Calculated properties

DFT-r2SCAN gives calcium niobium gallium silicate (Ca3Ga3NbSi2O14) (P321) a heat capacity C_v at 50 K of 69 J/(mol K), a heat capacity C_v at 100 K of 177 J/(mol K), a heat capacity C_v at 200 K of 324 J/(mol K), a heat capacity C_v at 298 K of 412 J/(mol K), a heat capacity C_v at 600 K of 518 J/(mol K) and a heat capacity C_v at 1000 K of 552 J/(mol K).
DFT-r2SCAN predicts that Sc3CuAl3Ge2 (P-62m) has a hull distance of 0.0 meV per atom, a cohesive energy of the solid of 4.52 eV/atom, a total DOS at the Fermi energy of 0.43 per eV per atom, a band value of the electronic specific heat coefficient of 9.00 mJ/(mol K²) and a ρ_calc of 4.56 g/cm^3.